Task: estimate the HSE06+D3(BJ) result for wurtzite HgS (remark: doubtful: it includes the strain energy of another functional's geometry).
Answer: energy of formation -0.29 eV per atom
In the lab, HgS (α (cinnabar), P3121) shows a formation enthalpy of -58.2 kJ/mol (298 K).

Q: What does r2SCAN+U give for monoclinic MnV4O5 (No. 12)?
A: The energy of formation is -2.09 eV per atom.

Task: estimate the LAK result for rock salt KI.
Answer: energy of formation -1.67 eV per atom
Experimentally, it has a formation enthalpy of -78.3 kcal/mol (NaCl type, 298 K).

Task: estimate the r2SCAN+U result for monoclinic CaCoF5 (No. 12).
Answer: energy of formation -3.03 eV per atom

Task: estimate the PBEsol result for CsAuC2 (P42/mmc).
Answer: energy of formation 0.24 eV per atom

Q: What does vdW-DF-cx give for rhombohedral MgIn2SiSe6 (No. 148) (remark: doubtful: it includes the strain energy of another functional's geometry)?
A: The energy of formation is -0.56 eV per atom.

Q: What does r2SCAN give for tetragonal NaSr2YF8 (No. 119)?
A: The energy of formation is -4.10 eV per atom.

Q: What does HSE06 give for tetragonal Tl2CdGeS4 (No. 121) (remark: doubtful: it includes the strain energy of another functional's geometry)?
A: The energy of formation is -0.50 eV per atom.

Q: What does SevenNet-l3i5+D3(BJ) (machine-learned potential) give for rhombohedral In3AlAs2Sb2 (No. 160)?
A: The energy of formation is -0.10 eV per atom.

Task: estimate the LDA result for monoclinic ZrTi2SnS8 (No. 3) (remark: doubtful: it includes the strain energy of another functional's geometry).
Answer: energy of formation -1.28 eV per atom

Task: estimate the HSE06 result for trigonal Al3B5Sb5As3 (No. 156) (remark: doubtful: it includes the strain energy of another functional's geometry).
Answer: energy of formation 0.21 eV per atom

Q: What does r2SCAN+rVV10 give for monoclinic CsAsS (No. 12)?
A: The energy of formation is -0.85 eV per atom.

Task: estimate the HSE06 result for tetragonal HfRu2Sb (No. 123) (remark: doubtful: it includes the strain energy of another functional's geometry).
Answer: energy of formation -0.64 eV per atom

Q: What does LAK give for CaSc2Pt3 (P4/mmm) (remark: doubtful: it includes the strain energy of another functional's geometry)?
A: The energy of formation is -1.24 eV per atom.

Q: What does r2SCAN+rVV10 give for Bi2SnTe4 (Cmcm)?
A: The energy of formation is -0.21 eV per atom.
Experiment gives Bi2SnTe4 (R-3m) a formation enthalpy of -170.5 kJ/mol, or -0.2524 eV/atom (298 K, EMF).

Q: What does r2SCAN give for tetragonal Nb4ZnSi (No. 124)?
A: The energy of formation is -0.35 eV per atom.